First-principles data

According to GGA-PBE, MnRuOs (space group No. 38) has a density of 14.58 g/cm³, an energy above competing phases of 24 meV/atom, a cohesive energy of 6.35 eV/atom and a states at Fermi level of 0.91 per eV per atom. According to r2SCAN meta-GGA, Rb3Lu2(AsO4)3 (space group Ia-3d) has a magnetic moment of 0.00 μB/atom. According to r2SCAN meta-GGA, rhombohedral GeTe ((0001) biaxial strain, ε = -2.4%) has a strain normal to the (0001) plane of 3.250 %. At the HSE06 with spin-orbit coupling level, KAg<sub>2</sub>As (space group No. 139) shows a computed band gap of 0.94 eV. At the r²SCAN+rVV10 level, Li<sub>2</sub>SnPoO<sub>6</sub> (space group No. 146) shows a magnetic moment of 0.00 μB/atom. At the rev-vdW-DF2 level, La3PbTe4 (space group Pm-3m) shows a density of states within about 0.4 eV of the Fermi level of 0.583 states/eV per atom and a highest zone-centre vibration of the computed cell of 140.8 cm⁻¹. According to PET-OMat-S (machine-learned potential), TiTaNb<sub>2</sub> (space group No. 99) has a lowest optical phonon at the zone centre (negative if imaginary) of 83.18 cm⁻¹. At the r2SCAN meta-GGA level, YIrP (space group No. 198) shows a volume of 19.1 Å³/atom.